cubic MgS(100)/orthorhombic LaOS(110); r2SCAN+rVV10; separation work: 0.56 J/m^2; shortest film–substrate distance: 2.52 Å; interface dipole barrier: 0.72 eV
amorphous HfTiSiOx (Hf:Ti:Si = 53:25:22); r2SCAN+rVV10 (remark: a learned potential made the glass; this method failed its lab check; its conductivities tend to be low); diffuson thermal conductivity (Allen-Feldman) at room temperature: 0.773 W/mK; D_th at room temperature: 0.321 mm²/s
BaAg2In4 (Cmmm); r²SCAN; average Bader charge of Ba: 1.30 e; average Bader charge of Ag: -0.57 e; average Bader charge of In: -0.04 e
CaLa3Pd12 (P4/mmm, No. 123); r²SCAN; Ca-3d N(E_F) per eV per Ca atom: 0.21; La-5d N(E_F) per eV per La atom: 0.36; La-4f N(E_F) per eV per La atom: 0.026; Pd-4d N(E_F) per eV per Pd atom: 0.092
NaHgNpCl6 (P312, No. 149); r2SCAN+rVV10; VB effective density of states at room temperature: 5.3e+20 per cm³; energy separation to the next valence band of the same spin: 1.12 eV; absolute VBM↑–VBM↓ separation: 2.47 eV
Mg3Ga2S6 (R3, No. 146); Boltzmann equation in r2SCAN; off-diagonal share of the lattice thermal conductivity at room temperature from r2SCAN Boltzmann transport: 2.41 %; r2SCAN Boltzmann-transport lattice thermal conductivity anisotropy (highest/lowest direction) at room temperature: 1.01; smallest eigenvalue of the κ_L tensor at room temperature (r2SCAN-BTE): 6.16 W/mK; average phonon linewidth-to-frequency ratio at room temperature from the Boltzmann transport equation with r2SCAN: 1.35 %; orientationally averaged κ_lat at room temperature from r2SCAN: 6.2 W/mK
Rb4NpO5 (I4); r2SCAN+U; E_above_hull: 8 meV/atom; D_calc: 5.29 g/cm³
Sc5O6 (C2/m, No. 12), spin-orbit: if heavy; r2SCAN with the coupling to phonons; r2SCAN electronic specific heat coefficient γ, including any spin-orbit correction: 9.74 mJ/(mol K²)
Ca2CuAu3Ge4 (P-4m2, No. 115); r²SCAN; minimum gold–germanium bond distance d_min: 2.49 Å; minimum copper–germanium bond distance d_min: 2.54 Å; minimum calcium–germanium bond distance d_min: 3.23 Å
Rb2AsF5 (I4mm, No. 107); r²SCAN; formation enthalpy: -2.66 eV/atom
NbAu8 (I4/mmm, No. 139); r²SCAN; 400–700 nm absorption cross section per volume of a sphere in water in the small-particle limit: 20 μm²/μm³; 700–1350 nm absorption cross section per volume of a sphere in water in the small-particle limit: 3.9 μm²/μm³
C11b Zr2Pd; r²SCAN; plasma energy ħω_p along a: 4.7 eV; ω_p (E ∥ c): 4.3 eV
AgIn2F7 (R-3m); r²SCAN; bulk modulus: 92 GPa
TlBr2 (Pnna); r2SCAN with spin–orbit coupling; intrinsic σ/τ along the a axis at 900 K: 0.00017 ×10¹⁸ per Ω m s; intrinsic b-axis conductivity normalised by the relaxation time τ at 900 K: 0.00017 ×10¹⁸ per Ω m s; undoped conductivity σ along lattice vector c divided by scattering time τ at 900 K: 0.00018 ×10¹⁸ per Ω m s
imiterite (Ag2HgS2) (P21/c); r2SCAN shifted to the HSE06 gap; index of refraction at 589 nm along a principal axis tilted 42° from a: 3.08; b-axis refractive index at 589 nm: 3.21; principal refractive index at 589 nm (axis inclined 23° to c): 3.43
dinickel orthosilicate spinel; r2SCAN+U; specific heat c_v at 298 K: 0.576 kJ/(kg K)
B3 aluminium arsenide, [110] axis strained uniaxially by -3%; LAK; elastic strain energy: 8.595 meV/atom; uniaxial stress (tension positive): -3.940 GPa
ordered Cd0.5Zn0.5Se (R3m, No. 160); r2SCAN with spin–orbit coupling; Seebeck coefficient at zero doping and T = 600 K: -701 μV K⁻¹; Seebeck coefficient at zero doping and T = 900 K: -471 μV K⁻¹
SnS (stannous sulfide) (P212121, No. 19); MS0; computed band gap: 1.26 eV; vs measured: SnS (Pnma): band gap = 1.09 eV (300 K, indirect)
Sr4GeP4 (P-43n, No. 218); r2SCAN+rVV10; mean Bader basin volume V_Bader of Sr: 20.1 Å3; mean Bader basin volume V_Bader of Ge: 15.0 Å3; mean Bader basin volume V_Bader of P: 37.0 Å3
Rb4Ag3Cl10 (I4/mmm, No. 139); r2SCAN+rVV10; modulus of rigidity (G): 11.8 GPa; Young's modulus E: 31.6 GPa; Poisson ratio: 0.34; D_calc: 3.68 g/cm³; bulk modulus: 33.4 GPa; Ranganathan–Ostoja-Starzewski anisotropy index: 0.80
Rb2PtNp3O12 (R-3m); r2SCAN+U; average volume per atom: 17.4 Å³ per atom
Bi2MgO4 (C2/m, No. 12), N_O center, 4i site at (0.17, 0, 0.81), under the growth conditions most favorable for the defect; r2SCAN with HSE06 band edges; energy of defect formation with the Fermi level at the gap centre: 3.22 eV
Ba3In2As4 (C2/c, No. 15); HSE06; computed E_g^dir: 1.39 eV; computed fundamental gap including spin–orbit effects: 1.35 eV